Simulation summary

## Mg3Mn2O8 (Cmce, orthorhombic)
r2SCAN+U results
E_hull: 205 meV/atom
ρ_calc: 3.68 g cm⁻³